Calculated properties

1. PrMoO4Br(1 0 0) surface (space group #12): DFT (r2SCAN) ΔE_ads of undissociated H2 at the r²SCAN level -0.15 eV